crystal	symmetry	system	method	result
AlCs$_{2}$H$_{6}$Li	Fm-3m	-	GGA-PBEsol	directionally averaged hole effective mass (harmonic mean) 0.708 m₀; arithmetic mean of the Voigt and Reuss shear moduli 9.70 GPa; VRH Young's modulus 26.13 GPa; C$_{11}$ 28.91 GPa; C$_{12}$ 28.08 GPa
La2NiP2	P63/mmc	-	r2SCAN meta-GGA	ratio of the second-largest to the largest principal plasma energy 1; flat-surface solar absorptance 60 %; visible light transmittance of a film 10 nm thick 35 %; −ε$_{1}$/ε$_{2}$ at 633 nm 0.00; reflectance R at λ = 633 nm 46 %; reflectivity difference ΔR between polarisations at λ = 633 nm 0 points
TmZn$_{5}$	P6$_{3}$/mmc	-	r2SCAN meta-GGA	mean Tm Bader volume 16.5 Å3; mean Zn Bader volume 16.2 Å3
Ni$_{2}$RhSr	R3m	-	r2SCAN meta-GGA	unscreened intraband plasma energy 3.72 eV; minimum unscreened ħω_p over polarizations 2.05 eV; lowest plasmon energy ħω_pl 7.25 eV; −ε$_{1}$/ε$_{2}$ at 633 nm 0.33; solar absorptance of an opaque sample 43 %
In$_{4}$Mg$_{5}$Sn	P4/mmm	-	r2SCAN meta-GGA	imaginary part of the interband dielectric function at 0.5 eV 37; imaginary part of the interband dielectric function at 0.75 eV 17; imaginary part of the interband dielectric function at 1 eV 24; imaginary part of the interband dielectric function at 1.25 eV 27; imaginary part of the interband dielectric function at 1.5 eV 13; imaginary part of the interband dielectric function at 2 eV 34
BaTeO3	P21/m	holes	HSE06 + spin-orbit coupling	peak thermoelectric power factor per relaxation time at room temperature 25 ×10¹⁰ W/(m K² s); peak thermoelectric power factor per relaxation time at 600 K 41 ×10¹⁰ W/(m K² s); peak thermoelectric power factor per relaxation time at 900 K 50 ×10¹⁰ W/(m K² s)
As$_{2}$LiO$_{7}$Y	C2	-	r2SCAN meta-GGA	hole mass along the b-axis 2.8 m₀; effective mass of holes at 7° to the ab-plane normal 3.7 m₀; effective hole mass along a direction 7° from the a axis 9.9 m₀
PdAlTe4	C2/m	-	r²SCAN+rVV10	principal component of the electric field gradient at the palladium site -1.71 ×10²¹ V/m²; asymmetry parameter of the electric field gradient at Pd 0.75; Pd NQCC (absolute value) 27.3 MHz; highest NQR transition frequency for Pd 7.51 MHz; principal component of the electric field gradient at the aluminum site 0.63 ×10²¹ V/m²; asymmetry parameter of the electric field gradient at Al 0.58
B$_{3}$CoNi$_{2}$	Cmcm	-	r2SCAN meta-GGA	net magnetic moment μ 0.00 Bohr magnetons per atom
(100) Ba$_{2}$HfS$_{2}$Te$_{2}$ surface	I4/mmm	Ba2HfS2Te2 termination above Ba2HfS2Te2, from the bulk band edges	HSE06 hybrid DFT	VBM depth below vacuum 4.86 eV
Cs$_{3}$Ga$_{8}$In	I-4m2	-	r2SCAN meta-GGA	energy above the ground-state hull 0.0 meV/atom; energy of cohesion 2.50 eV/atom; density ρ 5.42 g/cm3
S$_{8}$Sn$_{2}$Zr$_{3}$	C2/m	-	HSE06 + spin-orbit coupling	intrinsic electrical conductivity in the most conductive direction divided by the relaxation time at 600 K 0.00034 ×10¹⁸ per Ω m s; intrinsic electrical conductivity in the most conductive direction divided by the relaxation time at 900 K 0.017 ×10¹⁸ per Ω m s; σ/τ (no doping, second principal direction, T = 600 K) 0.00026 ×10¹⁸ per Ω m s; σ/τ (no doping, second principal direction, T = 900 K) 0.014 ×10¹⁸ per Ω m s; undoped electrical conductivity over relaxation time along the third principal axis at 600 K 0.00021 ×10¹⁸ per Ω m s; undoped electrical conductivity over relaxation time along the third principal axis at 900 K 0.011 ×10¹⁸ per Ω m s